## Ba2GdCl7 [P21/c], (010) surface, ending in Cl over Ba
r²SCAN+rVV10 results
outward relaxation of surface Cl atoms relative to the slab center: -0.03 Å

## H-type lanthanum disilicate(0 1 0), top layer a half layer of O, then O
r²SCAN results
outward relaxation of surface O atoms relative to the slab center: -0.11 Å

## Na2Mg2NiH6(1 0 0) [Pnma, #62], top layer 2 H, then Na
r²SCAN results
outward relaxation of surface H atoms relative to the slab center: -0.04 Å

## Mn2Al3(1 1 1) [P4132, #213], top layer a half layer of Al, then 3 Al and 3 Mn
r²SCAN results
outward relaxation of surface Al atoms relative to the slab center: -0.11 Å

## Nd3CuGeS7(11-20) [P63, #173], top layer a half layer of Cu2Ge2S2, then 2 S
r²SCAN results
outward relaxation of surface Cu atoms relative to the slab center: -0.29 Å
outward relaxation of surface S atoms relative to the slab center: -0.29 Å
outward relaxation of surface Ge atoms relative to the slab center: -0.97 Å

## Sr2Si5N8(0 1 0) [Pmn21, #31], top layer Si, then 2 N
r²SCAN results
outward relaxation of surface Si atoms relative to the slab center: 0.03 Å

## tetragonal PbTiO3 [P4mm], (100) surface, ending in half a plane of PbO over TiO2
r²SCAN results
outward relaxation of surface Pb atoms relative to the slab center: -0.11 Å
outward relaxation of surface O atoms relative to the slab center: -0.15 Å

## Mg4MnO5 [C2/m], (201) surface, ending in half a plane of O over Mg and O
r²SCAN+U results
outward relaxation of surface O atoms relative to the slab center: 0.08 Å

## P2S7(0 1 0) [P21/c, #14], top layer S, then S, S, S and S
r²SCAN+rVV10 results
outward relaxation of surface S atoms relative to the slab center: 0.01 Å

## CaSiTeO6 [P312], (11-22) surface, ending in O over O
r²SCAN results
outward relaxation of surface O atoms relative to the slab center: -0.16 Å

## CaBi2O6 [P-31m], (0001) surface, ending in half a plane of Ca over 3 O
r²SCAN results
outward relaxation of surface Ca atoms relative to the slab center: -0.59 Å

## ordered In0.5Ga0.5As0.5P0.5(11-20) [R3m, #160], top layer InGaAsP, then InGaAsP
r²SCAN+rVV10 results
outward relaxation of surface In atoms relative to the slab center: -0.28 Å
outward relaxation of surface Ga atoms relative to the slab center: -0.60 Å
outward relaxation of surface As atoms relative to the slab center: 0.50 Å
outward relaxation of surface P atoms relative to the slab center: -0.09 Å